cubic Cu3V (Fm-3m, #225)
functional: r²SCAN
cell volume per atom: 12 Å^3/atom